Computed values

When Li2CuAl in F-43m is calculated with DFT-r2SCAN, the incompressibility is 58 GPa, the shear modulus is 37 GPa and the modulus of elasticity is 91 GPa.
When CuRhTeSe3 in Pc, No. 7 is calculated with DFT-r2SCAN, the incompressibility is 85 GPa, the shear modulus is 44 GPa and the modulus of elasticity is 113 GPa.
We ran r2SCAN+rVV10 on rock-salt PbS and found that its incompressibility is 61 GPa, its shear modulus is 33 GPa and its modulus of elasticity is 84 GPa. In the lab, it shows a bulk modulus of 62.8 GPa (rocksalt (B1)), a shear modulus of 31.9 GPa (galena, 298 K, isotropic average) and a Young's modulus of 83.3 GPa (galena).